| compound | symmetry | case | functional | remark | result |
|---|---|---|---|---|---|
| Cd(NH3)2S | C2/c, #15 | - | r²SCAN+rVV10 | - | ΔE(VB1–VB2) 0.00 eV |
| K2BaUF8 | I-4m2, #119 | - | r²SCAN+U | - | minimum U–F interatomic distance 2.31 Å; minimum Ba–F interatomic distance 2.66 Å; minimum K–F interatomic distance 2.69 Å |
| P4/mmm TiAl(001) on P63/mmc TlInS2(0001) | - | - | r²SCAN+rVV10 with HSE06 band edges | this method failed a lab check: a barrier's change between two metals on one substrate | Schottky barrier Φn -0.0854 eV; Schottky barrier Φp 0.869 eV |
| zinc-blende gallium antimonide | - | nearest-neighbor Ga_Sb–Si_Sb pair | DFT-HSE06 | - | (-/2-) CTL above the VBM 0.38 eV; (-/2-) CTL below the CBM 0.38 eV; (2-/3-) CTL above the VBM 0.41 eV; (2-/3-) CTL below the CBM 0.34 eV |
| Y2AgCuO4 | P-6m2, #187 | - | DFT-r2SCAN | - | elastic constant C11 185 GPa; elastic constant C12 65.5 GPa; elastic constant C13 85.7 GPa; elastic constant C33 275 GPa; elastic constant C44 11.1 GPa |
| SnPt2SSe5 | P3m1 | +1% biaxial strain in the (0001) plane | rev-vdW-DF2 | - | density of electronic states g(E) within roughly 0.2 eV on either side of the Fermi level 0.175 states/eV per atom; energy difference ΔE with respect to the unstrained lattice 1.899 meV atom⁻¹; mean in-plane stress σ∥ (positive = tensile) 1.381 GPa |
| MnFe2CoNi | Fmm2, #42 | under uniaxial strain of +2% in the [010] direction | DFT-PBEsol | - | atomic volume 11 Å^3/atom |
| Ag7HgZrNb7O24 | R3, #146 | gap: HSE06, wavelength: 589, thickness: 500 | r²SCAN with independent particles and HSE06's gap, where absorption reaches 1 per μm | by direct transitions alone, 0.24 eV above the indirect gap | photon energy at which the absorption coefficient reaches 1 μm⁻¹ 3.62 eV |